Calculated properties

[r2SCAN+rVV10] ScRuGe (P6̄2m, hexagonal): volume per atom = 16.0 Å³/atom
[r2SCAN] Zr₂MnRh (P4/mmm, tetragonal): volume per atom = 16.8 Å³/atom